Simulation summary

Calculations on Sn3Se4 (C2/m) with r²SCAN+rVV10 yield an energy of formation of -0.42 eV per atom.

With HSE, we obtain for BaAg2SiTe3S (Cm) a calculated least direct gap of 1.27 eV, a calculated band gap with spin-orbit coupling of 1.27 eV and a calculated least direct gap with spin-orbit coupling of 1.27 eV.

Calculations on MnPdPtCu (F-43m) with r²SCAN (remark: metallic, and in good metals electrons carry most of the heat) yield a bulk over shear modulus of 4.06, a longitudinal sound speed of 4.30 km/s, a transverse sound speed of 1.85 km/s, a mean sound speed of 2.09 km/s, a Debye temperature of 258 K and a minimum lattice thermal conductivity of 0.76 W/(m K).

Calculations on HfOsTe (F-43m) with r²SCAN+rVV10 yield a shear modulus of 74 GPa and a Young's modulus of 193 GPa.

Calculations on KNaSmTaO5 (P4/nmm) with r²SCAN (remark: 4f levels left out) yield an energy above hull of 0.0 meV/atom, a density of 5.90 g/cm³ and a formation energy with spin-orbit coupling of -2.977 eV/atom.

Calculations on C3H6KNO5 (P21/c) with r²SCAN+rVV10 yield a shear modulus of 10.8 GPa, a Young's modulus of 28.5 GPa, a Poisson ratio of 0.32, a density of 1.88 g/cm³, a hydrostatic bulk modulus of 24.9 GPa and a universal anisotropy index of 1.9.

Calculations on Rb3LuBr6 (R-3) with SevenNet-0 (machine-learned potential) yield a lowest optical phonon at the zone centre (negative if imaginary) of 26.00 cm⁻¹.

Calculations on ScPaTiO6 (P-31c) with r²SCAN+SOC yield a r2SCAN gap with the coupling of 2.99 eV.

Calculations on LaAg5 (P6/mmm) with r²SCAN yield an interband ε2 (0.5 eV) of 44, an interband ε2 (0.75 eV) of 41, an interband ε2 (1 eV) of 30, an interband ε2 (1.25 eV) of 29, an interband ε2 (1.5 eV) of 24 and an interband ε2 (2 eV) of 11.

With GGA-PBEsol, we obtain for V4GaPb (P4/mmm) a density of states within about 0.2 eV of the Fermi level of 0.665 states/eV per atom.

Calculations on CuScHfSe4 (Imma) with r²SCAN+SOC (remark: The undoped crystal's own electrons and holes change the coefficient by 10 μV/K or more up to 10¹⁹ per cm³ at 300 K, up to 10²⁰ at 600 K and up to 10²⁰ at 900 K, and the second set's often at heavier doping and lower temperature too. Those values, of which some even have their sign reversed, hang on the gap, and on giving electrons and holes the same relaxation time. r2SCAN usually makes a gap too narrow. HSE06 gives these bands a gap of 0.47 eV) yield a undoped conductivity over relaxation time (a, 300 K) of 0.67 ×10¹⁸ per Ω m s, a undoped conductivity over relaxation time (a, 600 K) of 2.0 ×10¹⁸ per Ω m s, a undoped conductivity over relaxation time (a, 900 K) of 4.0 ×10¹⁸ per Ω m s, a undoped conductivity over relaxation time (b, 300 K) of 0.78 ×10¹⁸ per Ω m s, a undoped conductivity over relaxation time (b, 600 K) of 2.2 ×10¹⁸ per Ω m s and a undoped conductivity over relaxation time (b, 900 K) of 4.2 ×10¹⁸ per Ω m s.

With r²SCAN+SOC, we obtain for holes in ordered Mg0.75Hg0.25Se (Pmn21) a Seebeck coefficient at 300 K (doping 1e+18 per cm³) of 572 μV/K, a Seebeck coefficient at 300 K (doping 1e+19 per cm³) of 376 μV/K, a Seebeck coefficient at 300 K (doping 1e+20 per cm³) of 193 μV/K and a Seebeck coefficient at 300 K (doping 1e+21 per cm³) of 58 μV/K.